Hf₂V₃Co (#166), -2% strain applied along the [112̄0] axis by HSE06 (remark: without LO-TO splitting) => highest optical phonon frequency at Γ 333 cm-1
CrB-type ZrSi by PBEsol => bulk modulus 152 GPa
Ru5Pt3 (P-6m2) by PBEsol => stiffness matrix element C33 518.0 GPa, stiffness matrix element C44 50.44 GPa, isotropic Poisson ratio (VRH) 0.352, isotropic aggregate V_P 5.312 km s⁻¹, aggregate shear-wave velocity V_S 2.541 km s⁻¹, elastic Debye temperature θ_D 352.9 K
K₂SO₄ (#62), valence-band holes by HSE06 + spin-orbit coupling (remark: The holes are so heavy that they may hop rather than move in bands, which the calculation assumes) => Seebeck coefficient (1e+18 cm⁻³ doping, 600 K) 842 μV/K, Seebeck coefficient (1e+19 cm⁻³ doping, 600 K) 644 μV/K, Seebeck coefficient (1e+20 cm⁻³ doping, 600 K) 446 μV/K, Seebeck coefficient (1e+21 cm⁻³ doping, 600 K) 252 μV/K
Ca₇Ni₄Sn₁₃ (#83) by r2SCAN (remark: metallic, and in good metals electrons carry most of the heat) => B/G ratio 1.87, P-wave velocity V_P 4.21 km s⁻¹, shear-wave speed c_s 2.35 km s⁻¹, v_m 2.62 km s⁻¹, Debye temperature (Θ_D) 270 K, κ_min 0.60 W/mK
In₀.₈₅Sn₀.₀₈Al₀.₀₇O₁.₅₄ glass by r2SCAN+rVV10 (remark: a learned potential made the glass) => density 6.70 g/cm³
K4SeSO6 (P3m1) by G0W0+BSE => lowest direct exciton binding energy 2.065 eV, energy of the first bright exciton 6.082 eV, n_BSE(589 nm) 1.621
Y₆P₃TeSe₂ (#2), Cl_P (site 2 of 2), 1/9 substitution by HSE06 => energy of substitution 1.25 eV